Calculated properties

r²SCAN with spin–orbit coupling gives conduction-band electrons in Pd₂P₂O₇ in No. 15 (remark: The undoped crystal's own electrons and holes change the coefficient by 10 μV/K or more up to 10¹⁸ per cm³ at 900 K, and the second set's often at heavier doping and lower temperature too. Those values hang on the gap, and on giving electrons and holes the same relaxation time. r2SCAN usually makes a gap too narrow. HSE06 gives these bands a gap of 2.85 eV) a maximum power factor per unit relaxation time (PF/τ) at 300 K of 12 ×10¹⁰ W/(m K² s), a maximum power factor per unit relaxation time (PF/τ) at 600 K of 24 ×10¹⁰ W/(m K² s) and a maximum power factor per unit relaxation time (PF/τ) at 900 K of 28 ×10¹⁰ W/(m K² s).
r²SCAN with spin–orbit coupling gives free holes in NaBS₂O₈ in No. 13 (remark: The holes are so heavy that they may hop rather than move in bands, which the calculation assumes) a maximum power factor per unit relaxation time (PF/τ) at 300 K of 4.9 ×10¹⁰ W/(m K² s), a maximum power factor per unit relaxation time (PF/τ) at 600 K of 6.9 ×10¹⁰ W/(m K² s) and a maximum power factor per unit relaxation time (PF/τ) at 900 K of 7.6 ×10¹⁰ W/(m K² s).
HSE06 with spin–orbit coupling predicts that free holes in MgCdSe₂ in No. 160 has a peak thermoelectric power factor per relaxation time at 300 K for a thermopower magnitude of 100 μV/K or more of 6.3 ×10¹⁰ W/(m K² s).
HSE06 with spin–orbit coupling gives free holes in hemimorphite (Zn₄Si₂O₇(OH)₂·H₂O) a maximum power factor per unit relaxation time (PF/τ) at 300 K of 16 ×10¹⁰ W/(m K² s), a maximum power factor per unit relaxation time (PF/τ) at 600 K of 20 ×10¹⁰ W/(m K² s) and a maximum power factor per unit relaxation time (PF/τ) at 900 K of 20 ×10¹⁰ W/(m K² s).